At the r²SCAN level, neutral In_Pd in Y2Rh3PdIn2 (space group P3m1, #156) (simulation box of 32 atoms) shows a density of states within about 0.4 eV of the Fermi level of 0.555 states/eV per atom.